Formula; Space group; Theory; Result
zinc-blende gallium(III) phosphide; F-43m; GGA-PBE; volume of the unit cell (Z = 4) 166.9 Å³
rhombohedral CuGeAsTe; R3m; r²SCAN; volume of the unit cell (hexagonal axes, Z = 3) 294.4 Å³
rhombohedral InGaNAs; R3m; PBE+D3(BJ); "volume of the unit cell (hexagonal axes, Z = 3) 231.1 Å³; volume per atom 19.26 Å³"
Ga3SbSe2Br2; Imm2; HSE06+D3; "volume of the unit cell 446.6 Å³; number of formula units Z 2; volume per atom 27.91 Å³"
monoclinic Cd2HgS2Te; Cm; LDA; "volume of the unit cell 317.2 Å³; number of formula units Z 2"
monoclinic Al3B3N5Sb; Cm; rev-vdW-DF2; volume of the unit cell (Z = 2) 357.0 Å³
hexagonal zirconium monogermanide; P6_3/mmc; r²SCAN; "volume of the unit cell (4 atoms) 81.47 Å³; volume per atom 20.37 Å³"
orthorhombic silver(I) telluride; Cmcm; HSE06; "volume of the unit cell (Z = 4) 340.3 Å³; volume per atom 28.36 Å³"
trigonal Hf2TaC3; P-3m1; GGA-PBEsol; volume of the unit cell (Z = 1) 70.48 Å³
cubic caesium selenide; Fm-3m; GGA-PBEsol; volume of the unit cell (Z = 4) 572.3 Å³
orthorhombic CdHg2Te3; Imm2; GGA-PBEsol; volume of the unit cell (12 atoms) 411.6 Å³
triclinic Li2Cu5Si4O14; P-1; r²SCAN+U; volume of the unit cell (Z = 1) 270.2 Å³
orthorhombic Al3B2P5; Imm2; LDA; "volume of the unit cell 322.9 Å³; number of formula units Z 2; volume per atom 16.14 Å³"
hexagonal La3BeAlO7; P6_3; r²SCAN+U; volume of the unit cell (24 atoms) 317.0 Å³
rhombohedral CaMg2TeO6; R3; r²SCAN; "volume of the unit cell (hexagonal axes) 342.0 Å³; number of atoms in the cell 30"
rhombohedral KAc3P2Te2; R-3m; r²SCAN+rVV10; "volume of the unit cell (hexagonal axes) 848.9 Å³; number of formula units Z 3"
tetragonal LiLa2CuO2S2; P-4m2; PBEsol+D3; "volume of the unit cell 129.1 Å³; number of atoms in the cell 8; volume per atom 16.14 Å³"
cubic silicon diselenide; Pa-3; HSE06+D3(BJ); volume of the unit cell (Z = 4) 216.6 Å³
orthorhombic TiNbGe4; F222; r²SCAN; "volume of the unit cell (24 atoms) 383.7 Å³; volume per atom 15.99 Å³"
trigonal SrGaGeH; P3m1; r²SCAN; "volume of the unit cell 76.72 Å³; number of atoms in the cell 4"
tetragonal Ti2Cr; I4/mmm; MACE-MPA-0 (machine-learned potential); "volume of the unit cell 88.71 Å³; number of atoms in the cell 6"
rhombohedral boron carbide; -; r²SCAN; volume of the unit cell (hexagonal axes, 45 atoms) 331.6 Å³
CaZrGeO5; C2/c; r²SCAN; "volume of the unit cell 428.9 Å³; number of formula units Z 4"
tetragonal Li4YGe2; P4_2/mnm; r²SCAN; volume of the unit cell (14 atoms) 247.1 Å³
cubic stannous oxide; Fm-3m; LDA; "volume of the unit cell (8 atoms) 124.4 Å³; volume per atom 15.55 Å³"
hexagonal MgPt2O4(OH)F; P6_3/m; r²SCAN; "volume of the unit cell 1034 Å³; number of formula units Z 6; volume per atom 17.23 Å³"
glaserite-type Cs3NaMo2O8; -; r²SCAN; "volume of the unit cell 286.6 Å³; number of formula units Z 1"
Zn3F2Br4; I4/mmm; LDA; "volume of the unit cell (Z = 2) 414.3 Å³; volume per atom 23.02 Å³"
rhombohedral Nb3Fe4ZnSb4; R3m; r²SCAN; volume of the unit cell (hexagonal axes, Z = 3) 638.6 Å³
orthorhombic CsSb2Br7; Fmm2; r²SCAN+rVV10; volume of the unit cell (40 atoms) 1448 Å³
orthorhombic MgMnPt2; Pmmm; HSE06; "volume of the unit cell 61.55 Å³; number of formula units Z 1; volume per atom 15.39 Å³"
tetragonal Mg2RhAu; P4/mmm; MACE-MPA-0 (machine-learned potential); "volume of the unit cell 65.66 Å³; number of atoms in the cell 4"